DFT-r2SCAN predicts that epsilon-Cu3Sn in Pmmn has a volume of the unit cell of 112.2 Å³, a number of formula units Z of 2 and a volume per atom of 14.03 Å³.
DFT-PBEsol predicts that B₇NP₆ in I4̄m2 has a volume of the unit cell (Z = 2) of 299.6 Å³.
DFT-PBEsol gives ZrNbTi₂Si₄ in Pmmm a volume of the unit cell (Z = 1) of 122.8 Å³.
DFT-PBEsol gives Ba₂SrFeO₆ in I4/m a volume of the unit cell of 292.3 Å³ and a number of formula units Z of 2.